Task: estimate the r²SCAN+rVV10 result for CoNi3Be4 (Im-3m).
Answer: volume of the conventional unit cell (16 atoms) 136.5 Å³